bixbyite In₂O₃ (Ia3̄, cubic), complex of carbon on the oxygen site and hafnium on the indium site / HSE06 / binding energy (positive if they attract) (C_O(+2) + Hf_In(+1) + 3 e⁻ → C_O–Hf_In(0)) -0.28 eV